Compound	Symmetry	System	Method	Result
LiFe(O2)2	P42/n	-	r2SCAN+U	E_form -0.9 eV/atom
PdPt3Cu6	P21/m	-	r2SCAN+DMFT at 600 K with a fixed double counting	relative DMFT spectral weight of the magnetic ions at the poorer gap edge (taken as 0 for no gap or a gap set by a wide band) 0.00 %
La3AgSiS7 (10-10) surface	P63	S-terminated, with S and La beneath, from the bulk band edges	r²SCAN	E_vac − E_VBM 5.9 eV
Bi6Ti3TeO18	P1	Te vacancy, in the growth that favours it most	r2SCAN with HSE06 band edges	ΔHf (EF = E_VBM + Eg/2) 4.13 eV